| compound | space group | functional | result |
|---|---|---|---|
| orthorhombic WMo2B3 | Cmcm, No. 63 | DFT-PBE | cell volume V 250.3 Å³; number of atoms in the cell 24 |
| ZnPbSeTe | P3m1 | DFT (LDA) | unit cell volume 373.4 Å³; number of formula units Z 3 |
| tetragonal BaIrNiAs2 | I-4m2, No. 119 | DFT-PBEsol | volume of the conventional unit cell 201.0 Å³; number of atoms in the cell 10 |
| tetragonal LaAu2Ge2 | I4/mmm, No. 139 | PBE+D3 | unit cell volume (Z = 2) 205.8 Å³ |
| orthorhombic NbAsS | Immm, No. 71 | rev-vdW-DF2 | unit cell volume 214.3 Å³; number of atoms in the cell 12 |
| trigonal Hf3Sn2C2 | P-3m1, No. 164 | DFT (r2SCAN) | unit cell volume (Z = 1) 120.9 Å³ |
| orthorhombic CsCrSbO6 | Pmma, No. 51 | DFT (r2SCAN) | unit cell volume 328.5 Å³; number of atoms in the cell 18 |
| Sn4HgSeTe4 | I4mm | DFT (r2SCAN) | conventional cell volume 612.8 Å³; number of atoms in the cell 20; volume per atom 30.64 Å³ |